Within r²SCAN, tetragonal BaGaAl in P4/nmm is found to have an E_hull of 0.0 meV per atom, a cohesive energy of 3.28 eV atom⁻¹, a density of states at the Fermi level of 0.16 per eV per atom, a bare linear specific-heat coefficient γb of 1.11 mJ/(mol K²) and a D_calc of 4.64 g cm⁻³.
Within r²SCAN, tetragonal Y2Al2Ge2C in I4/mmm is found to have an E_hull of 46 meV per atom, a cohesive energy of 5.01 eV atom⁻¹, a density of states at the Fermi level of 0.11 per eV per atom, a bare linear specific-heat coefficient γb of 1.82 mJ/(mol K²) and a D_calc of 5.10 g cm⁻³.
Within r²SCAN, tetragonal Mg5IrPt4 in P4/mmm is found to have an E_hull of 26 meV per atom, a cohesive energy of 4.62 eV atom⁻¹, a density of states at the Fermi level of 0.30 per eV per atom, a bare linear specific-heat coefficient γb of 7.1 mJ/(mol K²), a D_calc of 11.91 g cm⁻³ and a formation energy with SOC of -0.745 eV atom⁻¹.
orthorhombic NaNb3O8 in Pmmn was studied in r²SCAN, where its constant-volume heat capacity at 50 K equals 36 J/(mol K), its constant-volume heat capacity at 100 K equals 102 J/(mol K), its constant-volume heat capacity at 200 K equals 185 J/(mol K), its constant-volume heat capacity at 298 K equals 227 J/(mol K), its constant-volume heat capacity at 600 K equals 275 J/(mol K) and its constant-volume heat capacity at 1000 K equals 289 J/(mol K).
Within r²SCAN, rhombohedral MgIn2SnO6 in R3 is found to have a constant-volume heat capacity at 50 K of 24 J/(mol K), a constant-volume heat capacity at 100 K of 72 J/(mol K), a constant-volume heat capacity at 200 K of 151 J/(mol K), a constant-volume heat capacity at 298 K of 192 J/(mol K), a constant-volume heat capacity at 600 K of 232 J/(mol K) and a constant-volume heat capacity at 1000 K of 243 J/(mol K).
Within r2SCAN+rVV10, NdSbOSe2 in P4/nmm is found to have an E_hull of 0.0 meV per atom, a density of states at the Fermi level of 0.007 per eV per atom, a bare linear specific-heat coefficient γb of 0.080 mJ/(mol K²), a D_calc of 6.26 g cm⁻³ and a formation energy with SOC of -1.813 eV atom⁻¹.
The (110) surface of TaCoAl2 in P4/mmm (8.0 Å film) was studied in PBEsol+DMFT, where its Sommerfeld coefficient γ equals 16.320 mJ/(mol K²).
SrLaTi2O6 in I-42m was studied in PBEsol+DMFT, where its Sommerfeld coefficient γ equals 11.35 mJ/(mol K²).
monoclinic K3GdV2O8 in P21/m was studied in r²SCAN, where its constant-volume heat capacity at 50 K equals 74 J/(mol K), its constant-volume heat capacity at 100 K equals 157 J/(mol K), its constant-volume heat capacity at 200 K equals 237 J/(mol K), its constant-volume heat capacity at 298 K equals 276 J/(mol K), its constant-volume heat capacity at 600 K equals 323 J/(mol K) and its constant-volume heat capacity at 1000 K equals 339 J/(mol K).
In the lab, TaCl4 (phase not stated) shows a heat capacity of 28.64 cal/(mol K). monoclinic TaCl4 in C2/m was studied in r2SCAN+rVV10, where its constant-volume heat capacity at 50 K equals 35.0 J/(mol K), its constant-volume heat capacity at 100 K equals 70.5 J/(mol K), its constant-volume heat capacity at 200 K equals 103.5 J/(mol K), its constant-volume heat capacity at 298 K equals 114.0 J/(mol K), its constant-volume heat capacity at 600 K equals 122.0 J/(mol K) and its constant-volume heat capacity at 1000 K equals 123.5 J/(mol K).
a-Si39Te35Ge26 was studied in r2SCAN+rVV10 (remark: a learned potential made the glass), where its vibrational entropy at 300 K equals 4.19 k_B per atom and its zero-point vibrational energy (ZPVE) equals 36.7 meV per atom.
orthorhombic Sc5Co2In4 in Pbam was studied in r²SCAN, where its E_hull equals 2 meV per atom, its cohesive energy equals 4.05 eV atom⁻¹, its density of states at the Fermi level equals 0.48 per eV per atom, its bare linear specific-heat coefficient γb equals 12.4 mJ/(mol K²) and its D_calc equals 6.13 g cm⁻³.